cubic V$_3$Sn (100) deposited on chalcopyrite CuBS$_2$ (101) | r2SCAN+rVV10 | shortest interatomic distance across the interface: 2.34 Å | potential step due to the interface dipole: -0.31 eV
PbSiC3 (space group R-3m) | rVV10 | volume: 16 Å³ per atom
F6 Ga1 In1 Pb1 (space group P312, no. 149) | r2SCAN shifted to the HSE06 gap | photon energy hν at the 1 per micron onset of direct absorption: 4.41 eV | computed absorption onset relative to the band gap: 0.18 eV | photon energy hν at the 10 per micron onset of direct absorption: 4.43 eV | coefficient of direct absorption for 589 nm light: 0.00 per μm | maximum theoretical PV efficiency for a 0.5-micrometer-thick absorber (direct absorption only): 0.0 %
Ni1 Pd1 Ti1 (space group C2/m, no. 12) | r2SCAN | ε$_2$^inter(0.5 eV): 61 | ε$_2$^inter(0.75 eV): 34 | ε$_2$^inter(1 eV): 25 | ε$_2$^inter(1.25 eV): 17 | ε$_2$^inter(1.5 eV): 16 | ε$_2$^inter(2 eV): 22
Au1 Cs1 Li1 Sb1 (space group R3m, no. 160) | HSE06 | computed VBM–CBM gap: 0.0 eV
Imma BaAg2(112) on P42/mnm TiO2(100) | r2SCAN+rVV10 (remark: this method failed a lab check: work of separation) | work of separation W$_{sep}$: 1.19 J/m2
Ba1 Ga2 Se2 Te2 (space group Cccm, no. 66) | r2SCAN+rVV10 | average on-site force constant of Ba: 57 N/m | average on-site force constant of Ga: 141 N/m | average on-site force constant of Te: 103 N/m | average on-site force constant of Se: 103 N/m
Cu1 Rb1 S4 W1 (space group P2$_1$/m, no. 11) | r2SCAN+rVV10 | ⟨q$_{Bader}$⟩(Rb): 0.85 e | ⟨q$_{Bader}$⟩(Cu): 0.52 e | ⟨q$_{Bader}$⟩(W): 1.75 e | ⟨q$_{Bader}$⟩(S): -0.78 e
As3 Hf1 Sc2 (space group I4/mmm, no. 139) | r2SCAN | Sc 3d PDOS per atom integrated over occupied states: 1.8 | DOS-weighted average of E − E$_F$ over occupied Sc 3d states: -3.06 eV | Hf 5d PDOS per atom integrated over occupied states: 3.0 | As 4s PDOS per atom integrated over occupied states: 1.5 | DOS-weighted average of E − E$_F$ over occupied As 4s states: -11.59 eV | As 4p PDOS per atom integrated over occupied states: 4.0
Ca4 Pd1 Sn8 (space group Pmm2, no. 25) | r2SCAN | nearest-neighbour Pd–Sn distance: 2.60 Å | Sn–Sn nearest-neighbor distance: 2.95 Å | nearest-neighbour Ca–Sn distance: 3.24 Å
C$_8$H$_8$Br$_2$O (space group P2$_1$, no. 4) | r2SCAN+rVV10 | conduction-band density-of-states effective mass: 10 m_0 | N$_c$ at room temperature: 8.1e+20 per cm³ | gap to the next-higher conduction band: 0.00 eV | hole effective mass: 3.5 m_0 | density of states effective mass of holes: 7.8 m_0 | effective density of states in the valence band at room temperature: 5.4e+20 per cm³
Cu2 Hf2 Zn15 (space group R$\bar{3}$m, no. 166) | r2SCAN | Fermi-level density of states: 0.25 per eV per atom